Simulation summary

crystal	symmetry	functional	result
KHg(CN)2I	Cmcm	r2SCAN+rVV10	Vzz at the K nucleus 1.42 ×10²¹ V/m²; EFG asymmetry (K) 0.92; magnitude of e²qQ/h at the K site 2.06 MHz; highest K NQR frequency 1.17 MHz; EFG asymmetry (C) 0.03
Ti2Mo4Al3C3	C2/c	r2SCAN	Vzz at the Ti nucleus 1.81 ×10²¹ V/m²; EFG asymmetry (Ti) 0.42; magnitude of e²qQ/h at the Ti site 10.8 MHz; highest Ti NQR frequency 2.27 MHz
CaAu3Al7	R-3c	r2SCAN	Vzz at the Ca nucleus 0.71 ×10²¹ V/m²; EFG asymmetry (Ca) 0.00; magnitude of e²qQ/h at the Ca site 0.696 MHz; highest Ca NQR frequency 0.149 MHz
ZrP5	P2_1/m	r2SCAN	Vzz at the Zr nucleus 5.48 ×10²¹ V/m²; EFG asymmetry (Zr) 0.31; magnitude of e²qQ/h at the Zr site 23.3 MHz; highest Zr NQR frequency 6.86 MHz
BaCa7Mg5	Imm2	r2SCAN	Vzz at the Ba nucleus 2.92 ×10²¹ V/m²; EFG asymmetry (Ba) 0.65; magnitude of e²qQ/h at the Ba site 16.7 MHz; highest Ba NQR frequency 8.90 MHz
NaAuI6	P-1	r2SCAN+rVV10	Vzz at the Na nucleus 0.61 ×10²¹ V/m²; EFG asymmetry (Na) 0.17; magnitude of e²qQ/h at the Na site 1.53 MHz; highest Na NQR frequency 0.767 MHz
Cu2Fe5(PO4)6	P-1	r2SCAN+U	Vzz at the Cu nucleus -17.3 ×10²¹ V/m²; EFG asymmetry (Cu) 0.52; magnitude of e²qQ/h at the Cu site 92.1 MHz; highest Cu NQR frequency 48.1 MHz
CuP4Se3I	Cmce	r2SCAN+rVV10	Vzz at the Cu nucleus -0.98 ×10²¹ V/m²; EFG asymmetry (Cu) 0.98; magnitude of e²qQ/h at the Cu site 5.20 MHz; highest Cu NQR frequency 2.99 MHz; Vzz at the I nucleus 22.3 ×10²¹ V/m²; EFG asymmetry (I) 0.83
V4Ir2CN	P-3m1	r2SCAN	Vzz at the C nucleus 0.05 ×10²¹ V/m²; EFG asymmetry (C) 0.00; Vzz at the N nucleus 0.14 ×10²¹ V/m²; EFG asymmetry (N) 0.00; magnitude of e²qQ/h at the N site 0.070 MHz; highest N NQR frequency 0.052 MHz
Nb4InB2As	P-6m2	r2SCAN	Vzz at the In nucleus -21.3 ×10²¹ V/m²; EFG asymmetry (In) 0.00; magnitude of e²qQ/h at the In site 397 MHz; highest In NQR frequency 66.2 MHz; Vzz at the B nucleus 0.04 ×10²¹ V/m²; Vzz at the As nucleus -3.54 ×10²¹ V/m²
C16H13ClN2O3	Cc	r2SCAN+rVV10	Vzz at the Cl nucleus 34.5 ×10²¹ V/m²; EFG asymmetry (Cl) 0.10; magnitude of e²qQ/h at the Cl site 68.2 MHz; highest Cl NQR frequency 34.2 MHz
Sr2Ir3Sb4	Fmmm	r2SCAN	Vzz at the Sr nucleus 5.06 ×10²¹ V/m²; EFG asymmetry (Sr) 0.23; magnitude of e²qQ/h at the Sr site 37.3 MHz; highest Sr NQR frequency 6.20 MHz; Vzz at the Sb nucleus -22.7 ×10²¹ V/m²; EFG asymmetry (Sb) 0.15
Cs3Rb2TlBr6	C2/m	r2SCAN+rVV10	Vzz at the Rb nucleus 1.20 ×10²¹ V/m²; EFG asymmetry (Rb) 0.19; magnitude of e²qQ/h at the Rb site 3.88 MHz; highest Rb NQR frequency 1.95 MHz; Vzz at the Tl nucleus 1.89 ×10²¹ V/m²; EFG asymmetry (Tl) 0.14
Y3Mg3RhPd2	P-62m	r2SCAN	Vzz at the Rh nucleus 2.48 ×10²¹ V/m²; EFG asymmetry (Rh) 0.00; Vzz at the Pd nucleus 6.22 ×10²¹ V/m²; EFG asymmetry (Pd) 0.00; magnitude of e²qQ/h at the Pd site 99.2 MHz; highest Pd NQR frequency 29.8 MHz
CsPbI2Cl	P4/mmm	r2SCAN+rVV10	Vzz at the Cs nucleus -0.22 ×10²¹ V/m²; EFG asymmetry (Cs) 0.00; magnitude of e²qQ/h at the Cs site 0.018 MHz; highest Cs NQR frequency 0.004 MHz; Vzz at the Pb nucleus 2.35 ×10²¹ V/m²; EFG asymmetry (Pb) 0.00
BaSr2CdO4	Cmcm	r2SCAN	Vzz at the Ba nucleus 4.22 ×10²¹ V/m²; EFG asymmetry (Ba) 0.48; magnitude of e²qQ/h at the Ba site 24.1 MHz; highest Ba NQR frequency 12.5 MHz; Vzz at the Sr nucleus 4.19 ×10²¹ V/m²; EFG asymmetry (Sr) 0.17
LaY5Al6	Immm	r2SCAN	Vzz at the La nucleus 1.72 ×10²¹ V/m²; EFG asymmetry (La) 0.68; magnitude of e²qQ/h at the La site 8.57 MHz; highest La NQR frequency 1.75 MHz
Ti4GaC2P	P-6m2	r2SCAN	Vzz at the P nucleus -3.54 ×10²¹ V/m²; EFG asymmetry (P) 0.00
Mg14HfSn	Amm2	r2SCAN	Vzz at the Hf nucleus -3.24 ×10²¹ V/m²; EFG asymmetry (Hf) 0.16; magnitude of e²qQ/h at the Hf site 264 MHz; highest Hf NQR frequency 56.4 MHz; Vzz at the Sn nucleus -17.0 ×10²¹ V/m²; EFG asymmetry (Sn) 0.36
ZrTiN2	R-3m	r2SCAN	Vzz at the Zr nucleus -1.07 ×10²¹ V/m²; EFG asymmetry (Zr) 0.00; magnitude of e²qQ/h at the Zr site 4.55 MHz; highest Zr NQR frequency 1.36 MHz; Vzz at the Ti nucleus 0.05 ×10²¹ V/m²; EFG asymmetry (Ti) 0.00
RbKZn2Sb2	P-3m1	r2SCAN+rVV10	Vzz at the Rb nucleus -3.01 ×10²¹ V/m²; EFG asymmetry (Rb) 0.00; magnitude of e²qQ/h at the Rb site 9.70 MHz; highest Rb NQR frequency 4.85 MHz; Vzz at the K nucleus -0.63 ×10²¹ V/m²; EFG asymmetry (K) 0.00
La6SiSb2S3	C2/m	r2SCAN+rVV10	Vzz at the Si nucleus -0.40 ×10²¹ V/m²; EFG asymmetry (Si) 0.89; Vzz at the Sb nucleus 1.96 ×10²¹ V/m²; EFG asymmetry (Sb) 0.66; magnitude of e²qQ/h at the Sb site 25.8 MHz; highest Sb NQR frequency 7.22 MHz
MgIn2Al	P4mm	r2SCAN	Vzz at the Mg nucleus 0.13 ×10²¹ V/m²; EFG asymmetry (Mg) 0.00; magnitude of e²qQ/h at the Mg site 0.630 MHz; highest Mg NQR frequency 0.189 MHz; Vzz at the Al nucleus -0.39 ×10²¹ V/m²; EFG asymmetry (Al) 0.00
YIrBi	P-62m	r2SCAN	Vzz at the Y nucleus -3.61 ×10²¹ V/m²; EFG asymmetry (Y) 0.76; Vzz at the Bi nucleus 17.6 ×10²¹ V/m²; EFG asymmetry (Bi) 0.85; magnitude of e²qQ/h at the Bi site 179 MHz; highest Bi NQR frequency 28.0 MHz